Simulation summary

DFT-PBE run on EuReSbBi in I4/mmm (remark: another spin order may be lower) finished: total spin moment = 6.65 μB per formula unit
DFT (r2SCAN) run on CaPtSi3 in I4mm finished: net moment = 0.00 μB/formula unit
revTPSS run on MgCoAl4O8 in F-43m (remark: another spin order may be lower) finished: total magnetic moment = 3.00 μB per formula unit
r2SCAN+D3 run on Lu2SbHO2 in Fmm2 finished: net moment per formula unit = 0.00 μB
DFT (r2SCAN) run on Na2Sc24Sb6N21 in P-31m finished: magnetic moment = 0.00 μB/formula unit
r2SCAN+rVV10 run on Tl3UGe2Se6 in C2/m finished: magnetic moment = 0.00 μB per formula unit
DFT (LDA) run on ScMn6Sn6 in P6/mmm (remark: other calculations of this phase find no net moment) finished: net magnetic moment = 12.32 μB per formula unit
hybrid DFT (HSE06) run on KBa5Po(BO3)3 in Iba2 finished: total magnetic moment = 0.00 μB per formula unit
RPBE run on FeCo2Pd2 in I4/mmm finished: magnetic moment per formula unit = 7.01 μB
r2SCAN+rVV10 run on Ca3YCoHf6Ti5O28 in P1 finished: net moment per formula unit = 0.00 μB
DFT (r2SCAN) run on Ti5ZnB4N in Pmmm finished: magnetic moment = 0.00 μB/formula unit
DFT (r2SCAN) run on ScTi5Ga6 in C2/m finished: net magnetic moment = 2.10 μB per formula unit
DFT-PBE run on SrPdBi in Pnma finished: net moment m per formula unit = 0.00 μB
r2SCAN+rVV10 run on rock salt holmium nitride (remark: other calculations of this phase find no net moment) finished: magnetic moment = 4.0 μB/formula unit
DFT-PBE run on CsIr in Cmcm finished: net moment = 0.00 μB/formula unit
r2SCAN+rVV10 run on BiInO3 in Pnma finished: net moment = 0.00 μB/formula unit